DFT results

Compound & Symmetry & System & Method & Remark & Result & measured \\
\hline
hexagonal NbB2 & - & - & optB86b-vdW & - & formation energy -0.74 eV per atom & formation enthalpy = -251 kJ/mol (298 K) \\
La2Rh3Co2B4 & Fmmm, orthorhombic & - & r2SCAN+rVV10 & - & density of states within about 0.4 eV of the Fermi level 0.371 states/eV per atom & - \\
BiNbO4 & Pnna & - & r2SCAN+rVV10, corrected for spin-orbit coupling & - & formation energy -2.28 eV per atom & - \\
Y2Te3 & C2/m, monoclinic & at 600 K & r2SCAN+rVV10 & - & lattice thermal conductivity within one 100 nm grain (a) 1.3 W/(m K); lattice thermal conductivity within one 100 nm grain (b) 1.2 W/(m K); lattice thermal conductivity within one 100 nm grain (c) 1.1 W/(m K) & - \\
Ca4MgAu & C2/c & - & r2SCAN meta-GGA & - & field gradient Vzz (Mg) -0.60 ×10²¹ V/m²; field gradient's asymmetry (Mg) 0.15; quadrupole coupling size (Mg) 2.89 MHz; highest NQR line (Mg) 0.864 MHz & - \\
Mg2HgSe3 & Cc, monoclinic & - & r2SCAN with spin–orbit coupling & - & undoped conductivity over relaxation time (900 K) 0.00019 ×10¹⁸ per Ω m s & - \\
Ba2SiP3 & Cmce, orthorhombic & - & r2SCAN+rVV10 & - & formation energy -0.94 eV per atom & - \\
FeCd2SeTe2 & C2/m, monoclinic & - & PBEsol+DMFT & - & computed band gap 0.00 eV & - \\
TlCoPuCl6 & Cc & - & r2SCAN+U & - & largest spin moment within a sphere 4.72 μB; mean spin splitting in the top 1 eV of filled states 0.009 eV; mean spin splitting in the bottom 1 eV of empty states 0.014 eV; best other order less best altermagnet 0.1 meV per magnetic atom & - \\
CdZnTeSe & R3m, rhombohedral & - & HSE06 with spin–orbit coupling & - & undoped conductivity over relaxation time (a, 900 K) 0.00065 ×10¹⁸ per Ω m s; undoped conductivity over relaxation time (c, 900 K) 0.00060 ×10¹⁸ per Ω m s & - \\
PdAlSn & F-43m, cubic & - & HSE03 & - & lowest optical phonon at the zone centre (negative if imaginary) 172.3 cm⁻¹ & - \\
SrMg2InGa & I4mm, tetragonal & - & r2SCAN meta-GGA & - & permittivity at 633 nm (ε1) -12; permittivity at 633 nm (ε2) 23 & - \\
Sn3Ge4 & R-3m & - & PET-OMAD-S (machine-learned potential) & - & shear modulus (Hill average) 24.51 GPa; Young's modulus (Hill average) 63.34 GPa; elastic constant C11 87.78 GPa; elastic constant C12 33.33 GPa; elastic constant C13 30.30 GPa; elastic constant C33 93.18 GPa & - \\
amorphous WO3 & - & As on W's site, mean over sites & r2SCAN meta-GGA & the same calculation in HSE06 failed its lab check; a learned potential made the glass & transition level above valence band (0/-1) 0.41 eV; transition level above valence band (-1/-2) 2.76 eV; transition level above valence band (-2/-3) 2.01 eV; transition level above valence band (-1/-3) 2.38 eV & - \\
MgRhGa & I4mm, tetragonal & - & r2SCAN meta-GGA & - & plasma frequency 4.78 eV; rms Fermi velocity 5.80 ×10⁵ m/s; resistivity times mean free path 13.4 ×10⁻¹⁶ Ω m²; lowest plasma frequency 4.66 eV; highest plasma frequency 5.01 eV; resistivity times mean free path along best axis 13.2 ×10⁻¹⁶ Ω m² & - \\
CuSn2 & Fm-3m, cubic & - & HSE06 hybrid DFT & - & bulk modulus 67 GPa & - \\
InTa2F11 & Ibam, orthorhombic & - & r2SCAN meta-GGA & has imaginary modes & most imaginary phonon frequency -38 cm-1; highest phonon frequency 700 cm-1 & - \\
BaCoO2 & P3121, trigonal & (01-11) face, a half layer of O termination above a half layer of Ba, a half layer of O and Co, from the bulk band edges & r2SCAN+U & - & surface ionization energy 3.54 eV & - \\
TiO2(101) [I41/amd] covered by cubic GaSb(110) & - & - & r2SCAN+rVV10 with HSE06 band edges & - & valence offset (film less substrate) 2.92 eV; conduction offset (film less substrate) -0.0536 eV & - \\
Sr6Rh2Pd & P-31m, trigonal & - & r2SCAN meta-GGA & - & width of hyperbolic range 0.00 eV; mean interband ε2 from 800 to 2500 nm 24 & - \\
Mg2ScAg & P4mm, tetragonal & on the lattice of Mg2ScCu & DFT (PBEsol) & - & phonon-limited resistivity at 300 K 11.6 μΩ cm & - \\
NbWRh6 & P-6m2, hexagonal & - & r2SCAN meta-GGA & - & unscreened plasma energy of free electrons 4.86 eV; least unscreened plasma energy over polarisations 4.75 eV; lowest plasmon 10.27 eV; sunlight absorbed by an opaque piece 37 %; daylight through a 10 nm film 8 %; width of hyperbolic range 0.00 eV & - \\
Mg3Zr2TiN6 & C2/m & - & r2SCAN meta-GGA & - & distance to the next valence band 0.00 eV & - \\
RbMnBi & P4/nmm, tetragonal & - & r2SCAN+rVV10 & - & elastic constant (C11) 53.5 GPa; elastic constant (C12) 5.7 GPa; elastic constant (C13) 14.4 GPa; elastic constant (C33) 32.4 GPa; elastic constant (C44) 7.9 GPa; elastic constant (C66) 21.0 GPa & - \\
Fe2Co4AlSi & R-3m, rhombohedral & - & r2SCAN meta-GGA & - & states at the Fermi level 0.16 per eV per atom & - \\
CuRuO3 & Im-3, cubic & - & HSE06 hybrid DFT & - & computed band gap 0.00 eV & - \\
Si-wadeite (K2Si4O9) & - & free holes & r2SCAN with spin–orbit coupling & - & Seebeck coefficient at 600 K (doping 1e+18 per cm³) 767 μV/K; Seebeck coefficient at 600 K (doping 1e+19 per cm³) 568 μV/K; Seebeck coefficient at 600 K (doping 1e+20 per cm³) 370 μV/K; Seebeck coefficient at 600 K (doping 1e+21 per cm³) 176 μV/K & - \\
orthorhombic YMnO3 & Pnma & - & r2SCAN meta-GGA & - & bulk modulus 172 GPa & - \\
Li4MgO3 & R-3m, rhombohedral & (0001) face & r2SCAN meta-GGA & - & surface energy 0.58 J/m² & - \\
Hf2InN & P63/mmc, hexagonal & +3% biaxial strain in the (11-20) plane, other dimensions held & MS-B86bl & - & density of states within about 0.2 eV of the Fermi level 0.371 states/eV per atom; energy relative to the unstrained cell 30.05 meV/atom; mean in-plane stress, positive in tension 9.229 GPa & - \\
glassy germanium-antimony-tellurium-selenium (10 at.% Ge, 11 at.% Sb, 12 at.% Te and 67 at.% Se) & - & - & r2SCAN+rVV10 & a learned potential made the glass; this method failed its lab check; its conductivities tend to be low & Allen-Feldman thermal conductivity (100 K) 0.128 W/(m K); Allen-Feldman thermal conductivity (150 K) 0.134 W/(m K); Allen-Feldman thermal conductivity (200 K) 0.137 W/(m K); Allen-Feldman thermal conductivity (250 K) 0.138 W/(m K); Allen-Feldman thermal conductivity (400 K) 0.139 W/(m K); Allen-Feldman thermal conductivity (500 K) 0.139 W/(m K) & - \\
CsCdBr3 & P63/mmc & interstitial H, in the growth that favours it most & r2SCAN+rVV10 with HSE06 band edges & - & formation energy with Fermi level at valence band top (charge +1) -0.18 eV; formation energy with Fermi level at valence band top (charge 0) 2.92 eV; formation energy with Fermi level at valence band top (charge -1) 5.07 eV & - \\